Calculated properties

A (10-1)-oriented surface of BiSb$_3$S$_6$ in P2$_1$/m (S termination above Sb and S) was studied in r2SCAN+rVV10, where its calculated surface band gap equals 0.63 eV.
Within r2SCAN+U, the (11-1) surface of KMnF4·H2O in C2/c (ending in H over K) is found to have a calculated surface band gap of 2.00 eV.
A (010)-oriented surface of CdZn$_2$Te$_3$ in Cc (CdZnTe termination above Te) was studied in r2SCAN+rVV10, where its calculated surface band gap equals 1.56 eV.
The (11-20) surface of Mg4TeSe3 in R3m (ending in Mg4TeSe3 over Mg4TeSe3) was studied in r2SCAN+rVV10, where its calculated surface band gap equals 2.17 eV.
Within r2SCAN+U, a (100)-oriented surface of schafarzikite-type MnSb$_2$O$_4$ (SbO$_2$ termination above Sb) is found to have a calculated surface band gap of 1.29 eV.
Within r²SCAN, a (101)-oriented surface of SrAgSeF in P4/nmm (Se termination above AgF) is found to have a calculated surface band gap of 0.69 eV.
A (110)-oriented surface of Ge$_3$Sb$_4$O$_{12}$ in I-43d (O termination above a half layer of Sb, O and Ge) was studied in r²SCAN, where its calculated surface band gap equals 2.78 eV.